DFT results

- Y8C3NSe4 (R-3m, no. 166), phosphorus incorporated on the selenium sublattice (site 1 of 2), substituted fraction x = 1/8: DFT-PBEsol density of states within about 0.4 eV of the Fermi energy 0.113 states/eV per atom
- TiCoSn (P63/mmc), neutral Co vacancy, 36-atom cell: DFT-HSE06 density of states within about 0.4 eV of the Fermi energy 0.589 states/eV per atom
- CrPd9Au2 (I4/mmm, no. 139), I4/mmm ordering, 67% unlike pairs: DFT-PBEsol (remark: doubtful) density of states within about 0.4 eV of the Fermi energy 1.254 states/eV per atom, highest spin moment of any atom 2.964 μB, relative energy vs. P4/mmm ordering 11.63 meV atom⁻¹
- LaGa (P2_1/m, no. 11): DFT-r2SCAN density of states within about 0.4 eV of the Fermi energy 0.879 states/eV per atom
- Sr2Au4ZnSi3 (P-4m2, no. 115): DFT-HSE06 density of states within about 0.4 eV of the Fermi energy 0.328 states/eV per atom
- L10 AuCu, vanadium incorporated on the copper sublattice, substituted fraction x = 1/16: DFT-PBEsol density of states within about 0.4 eV of the Fermi energy 0.389 states/eV per atom, spin polarization ratio near the Fermi energy 15.41 %, total spin moment per cell 2.139 μB, highest spin moment of any atom 1.869 μB
- NbMo2Al12 (Cm, no. 8): DFT-PBEsol density of states within about 0.4 eV of the Fermi energy 0.432 states/eV per atom, energy of mixing ΔE_mix (reference states: MoAl4 and NbAl4, both in space group Cm) 17.33 meV atom⁻¹
- MnPdSb4 (P2/m, no. 10), ↑↓↑↓ spin order: WC density of states within about 0.4 eV of the Fermi energy 0.498 states/eV per atom, highest spin moment of any atom 1.510 μB
- ZrAuAl (P-6m2, no. 187): WC (remark: doubtful: the cell's symmetry or starting geometry may have kept it from a lower structure) density of states within about 0.4 eV of the Fermi energy 0.621 states/eV per atom
- B2 CoFe: LAK density of states within about 0.4 eV of the Fermi energy 0.347 states/eV per atom, spin polarization ratio near the Fermi energy -30.51 %, highest spin moment of any atom 3.104 μB [observed: ordered moment = 2.9 μB (for Fe)]
- MgCdTe2 (C2/m, no. 12): AM05 density of states within about 0.4 eV of the Fermi energy 0.344 states/eV per atom
- La2Ir4InGa3 (P-4m2, no. 115), ruthenium incorporated on the iridium sublattice (site 1 of 3), 12.5% Ru-doped: OFR2 density of states within about 0.4 eV of the Fermi energy 0.504 states/eV per atom
- rock-salt titanium mononitride (Fm-3m, no. 225), palladium incorporated on the titanium sublattice, 12.5% Pd-doped: TASK density of states within about 0.4 eV of the Fermi energy 0.477 states/eV per atom
- ScTa5Nb10C8 (Pm), close pair: DFT-PBEsol density of states within about 0.4 eV of the Fermi energy 0.524 states/eV per atom
- YCu2As2 (P-3m1): r²SCAN+rVV10 density of states within about 0.4 eV of the Fermi energy 0.439 states/eV per atom
- AuPbSb (F-43m, no. 216): DFT-HSE06 (remark: doubtful) density of states within about 0.4 eV of the Fermi energy 0.218 states/eV per atom
- Hf3Rh2NiInAl2 (Cm, no. 8), neutral hafnium-site vacancy (site 2 of 2), 27-atom simulation cell: DFT-r2SCAN density of states within about 0.4 eV of the Fermi energy 0.555 states/eV per atom
- TaNb2Si3C6 (P3m1, no. 156), using the TaTi2Si3C6 cell parameters: PBEsol+SOC density of states within about 0.4 eV of the Fermi energy 0.300 states/eV per atom
- CaAg4P2 (Cmmm), Si substituting for P, 25% Si: DFT-PBEsol density of states within about 0.4 eV of the Fermi energy 0.237 states/eV per atom
- GdCo3B2 (P6/mmm, no. 191): DFT-HSE06 density of states within about 0.4 eV of the Fermi energy 0.169 states/eV per atom, spin polarization ratio near the Fermi energy 10.13 %, highest spin moment of any atom 7.024 μB
- Y4BiTe3 (Cmmm): DFT-r2SCAN density of states within about 0.4 eV of the Fermi energy 0.501 states/eV per atom, modulus of rigidity (Hill average) 30.31 GPa, isotropic Young's modulus in the Voigt–Reuss–Hill (VRH) scheme 78.47 GPa, νH 0.294, aggregate compressional wave velocity VP 3.974 km/s, S-wave velocity of the polycrystalline material 2.146 km/s
- Au9In4 (P-43m, no. 215), under biaxial strain of +3% in the (001) plane: DFT-r2SCAN density of states within about 0.4 eV of the Fermi energy 0.257 states/eV per atom, strain energy per atom 11.13 meV atom⁻¹
- Fe2Pt4Ni3 (C2/m): DFT-PBEsol density of states within about 0.4 eV of the Fermi energy 1.081 states/eV per atom, spin polarization ratio near the Fermi energy -31.32 %, highest spin moment of any atom 2.972 μB
- Hf3Ge2 (P4/mbm, no. 127), palladium incorporated on the germanium sublattice, substituted fraction x = 1/12: r²SCAN+rVV10 density of states within about 0.4 eV of the Fermi energy 0.655 states/eV per atom
- La3Y2Sn3 (P63/mcm), neutral Y interstitial, 32-atom cell: DFT-HSE06 density of states within about 0.4 eV of the Fermi energy 0.706 states/eV per atom
- HfZrNi2Au2Al2 (P-3m1, no. 164), superlattice, 2/2 stacking: r²SCAN-L density of states within about 0.4 eV of the Fermi energy 0.471 states/eV per atom
- Hf4AuSiC2 (Amm2): EV93 density of states within about 0.4 eV of the Fermi energy 0.445 states/eV per atom
- Ru2Co3Cu5 (P-6m2, no. 187), platinum incorporated on the ruthenium sublattice, 16.7% Pt-doped: DFT-PBEsol density of states within about 0.4 eV of the Fermi energy 0.827 states/eV per atom, spin polarization ratio near the Fermi energy -13.68 %, total spin moment per cell 11.48 μB, highest spin moment of any atom 1.510 μB
- Ru2Rh4In5Ga (I4mm, no. 107): DFT-PBEsol density of states within about 0.4 eV of the Fermi energy 0.427 states/eV per atom, modulus of rigidity (Hill average) 75.76 GPa, isotropic Young's modulus in the Voigt–Reuss–Hill (VRH) scheme 199.8 GPa, ω_max(Γ) of the simulation cell 233.1 cm^-1, energy of mixing ΔE_mix (reference states: RuRh2Ga3 and RuRh2In3, both in space group P4/mmm) 22.26 meV atom⁻¹, νH 0.319
- Ag5CuAl4 (Pm), neutral Ag vacancy (site 3 of 5), 40-atom cell: DFT-PBEsol density of states within about 0.4 eV of the Fermi energy 0.256 states/eV per atom
- LaMn2SiN (Cmcm, no. 63), iron incorporated on the manganese sublattice, substituted fraction x = 1/12: DFT-HSE06 (remark: not the ground state) density of states within about 0.4 eV of the Fermi energy 0.315 states/eV per atom, spin polarization ratio near the Fermi energy -0.82 %, total spin moment per cell 37.85 μB, highest spin moment of any atom 3.127 μB
- ScZr4Se8 (R-3m, no. 166), neutral interstitial carbon, 26-atom simulation cell: r²SCAN+SOC density of states within about 0.4 eV of the Fermi energy 0.305 states/eV per atom